Calculated properties

At the r²SCAN level, La$_8$RuIn$_2$ (C2/m) shows an energy width ΔE of the hyperbolic window of 0.00 eV and a mean interband ε″ (800–2500 nm) of 44.
At the r2SCAN+U+rVV10 shifted to the HSE06 gap level, CsKMnBr$_4$ (P2$_1$/m) shows a long-wavelength refractive index of 1.72, a high-frequency dielectric constant ε$_∞$ of 2.95, an optical constant n at 589 nm of 1.75, a zero-frequency electronic birefringence Δn(0) of 0.018, a birefringence at 589 nm of 0.018 and an Abbe no. of 33.